| Compound | Space group | System | Theory | Remark | Result |
|---|---|---|---|---|---|
| cubic GaP(110)/tetragonal AgGaS2(110) heterostructure | - | - | r²SCAN+rVV10 with HSE06 band edges | - | valence offset (film less substrate) 0.610 eV; conduction offset (film less substrate) 0.552 eV |
| rhombohedral Ba2MgC6O6N6 | R-3 | Al_Mg, chemical potential limit: equilibrium with host decomposition phases | r²SCAN with HSE06 band edges | further charges may be stable | formation energy with Fermi level in mid gap 1.32 eV |